First-principles data

Calculations on Mo substituting for Ti (Mo_Ti) in titanium(II) sulfide (P-6m2) (sublattice concentration 1/18) with MACE-MPA-0 (machine-learned potential) yield a ΔE_sub of 2.1 eV. Calculations on LiCuNpO₄ (Imma) with r2SCAN+U yield a number of 2p electrons per oxygen atom in filled states of 4.6 and an occupied O 2p band center relative to the Fermi level of -4.50 eV.